Simulation summary

PBEsol gives FeCu7 (space group Fm-3m) (remark: not the ground state) a single-crystal elastic constant C44 of 90.55 GPa, a maximum local spin moment of 2.469 Bohr magnetons, a polycrystalline Poisson's ratio ν (Hill average) of 0.339, a polycrystalline P-wave velocity of 5.188 km/s, a speed of sound (shear waves, polycrystal) of 2.558 km/s and a Debye temperature (elastic) of 380.2 K.
PBEsol predicts that tetragonal Hg5S2SeTe2 (space group #119) has a single-crystal elastic constant C44 of 18.87 GPa, a polycrystalline P-wave velocity of 2.945 km/s, a speed of sound (shear waves, polycrystal) of 1.322 km/s and a Debye temperature (elastic) of 143.6 K.
MACE-MPA-0 (machine-learned potential) gives tetragonal BaAg2GaS4 (space group #121) a single-crystal elastic constant C44 of 18.52 GPa, a polycrystalline Poisson's ratio ν (Hill average) of 0.316, a polycrystalline P-wave velocity of 3.932 km/s, a speed of sound (shear waves, polycrystal) of 2.039 km/s and a Debye temperature (elastic) of 236.9 K.
PET-OMat-S (machine-learned potential) predicts that hexagonal Hf2GaN (space group #194) has a single-crystal elastic constant C44 of 110.4 GPa, a polycrystalline Poisson's ratio ν (Hill average) of 0.247, a polycrystalline P-wave velocity of 4.889 km/s, a speed of sound (shear waves, polycrystal) of 2.835 km/s and a Debye temperature (elastic) of 375.1 K.
PBEsol gives trigonal MoSiGe (space group #153) a single-crystal elastic constant C44 of 129.4 GPa, a polycrystalline Poisson's ratio ν (Hill average) of 0.222, a polycrystalline P-wave velocity of 7.019 km/s, a speed of sound (shear waves, polycrystal) of 4.197 km/s and a Debye temperature (elastic) of 573.6 K.
MACE-MPA-0 (machine-learned potential) gives tetragonal La4Cu2O (space group #139) a single-crystal elastic constant C44 of 19.89 GPa, a polycrystalline Poisson's ratio ν (Hill average) of 0.321, a polycrystalline P-wave velocity of 3.636 km/s, a speed of sound (shear waves, polycrystal) of 1.869 km/s and a Debye temperature (elastic) of 211.5 K.
EAM (force field) gives tetragonal Ta3TiW2Pt2 (space group #107) a single-crystal elastic constant C44 of 97.87 GPa, a polycrystalline Poisson's ratio ν (Hill average) of 0.344, a polycrystalline P-wave velocity of 4.197 km/s, a speed of sound (shear waves, polycrystal) of 2.047 km/s and a Debye temperature (elastic) of 266.4 K.
MACE-MPA-0+D3(BJ) (machine-learned potential) predicts that trigonal AlAsGeSe (space group #156) has a single-crystal elastic constant C44 of 9.63 GPa and a polycrystalline Poisson's ratio ν (Hill average) of 0.257.
PET-MAD-S 1.6 (machine-learned potential) predicts that trigonal Pb4CdSnTe6 (space group #164) has a single-crystal elastic constant C44 of 27.04 GPa, a polycrystalline Poisson's ratio ν (Hill average) of 0.309, a polycrystalline P-wave velocity of 2.893 km/s, a speed of sound (shear waves, polycrystal) of 1.522 km/s and a Debye temperature (elastic) of 157.2 K.
MACE-MPA-0 (machine-learned potential) gives tetragonal Ba2TiRuO6 (space group #123) a single-crystal elastic constant C44 of 89.84 GPa, a polycrystalline Poisson's ratio ν (Hill average) of 0.290, a polycrystalline P-wave velocity of 6.435 km/s, a speed of sound (shear waves, polycrystal) of 3.501 km/s and a Debye temperature (elastic) of 490.8 K.
PET-OMat-S (machine-learned potential) predicts that tetragonal Ti2NbAl5 (space group #139) has a single-crystal elastic constant C44 of 98.73 GPa, a polycrystalline Poisson's ratio ν (Hill average) of 0.252, a polycrystalline P-wave velocity of 7.133 km/s, a speed of sound (shear waves, polycrystal) of 4.108 km/s and a Debye temperature (elastic) of 537.9 K.
MACE-MPA-0 (machine-learned potential) predicts that In5P2As3 (space group I-4m2) has a single-crystal elastic constant C44 of 33.51 GPa, a polycrystalline Poisson's ratio ν (Hill average) of 0.324, an empirically estimated Vickers hardness of 3.567 GPa, a polycrystalline P-wave velocity of 4.245 km/s, a speed of sound (shear waves, polycrystal) of 2.167 km/s and a Debye temperature (elastic) of 236.9 K.
MACE-MPA-0 (machine-learned potential) predicts that Zr2Au2C (space group R-3m) (on the lattice of Ti2Au2C) has a single-crystal elastic constant C44 of 90.22 GPa, a polycrystalline Poisson's ratio ν (Hill average) of 0.408, a polycrystalline P-wave velocity of 5.323 km/s, a speed of sound (shear waves, polycrystal) of 2.098 km/s and a Debye temperature (elastic) of 287.0 K.
SevenNet-0 (machine-learned potential) predicts that tetragonal MgAs2 (space group #98) has a single-crystal elastic constant C44 of 6.11 GPa and a polycrystalline Poisson's ratio ν (Hill average) of 0.363.
PET-MAD-S 1.6 (machine-learned potential) predicts that tetragonal SrB2C2 (space group #140) has a single-crystal elastic constant C44 of 49.17 GPa, a highest Γ-point phonon frequency of the simulation cell of 1302 cm⁻¹, a polycrystalline Poisson's ratio ν (Hill average) of 0.221, a polycrystalline P-wave velocity of 8.260 km/s, a speed of sound (shear waves, polycrystal) of 4.945 km/s and a Debye temperature (elastic) of 715.7 K.
LDA gives half-Heusler TiIrAs (space group F-43m) a single-crystal elastic constant C44 of 83.70 GPa, a polycrystalline Poisson's ratio ν (Hill average) of 0.346, a polycrystalline P-wave velocity of 5.215 km/s, a speed of sound (shear waves, polycrystal) of 2.532 km/s and a Debye temperature (elastic) of 332.5 K.